Simulation summary

Within r2SCAN, DyNiAl [P-62m] (remark: 4f levels left out) is found to have a calculated energy gap of 0.0 eV.

Zr3GeN [Cmcm] was studied in r2SCAN, where its calculated energy gap equals 0.0 eV.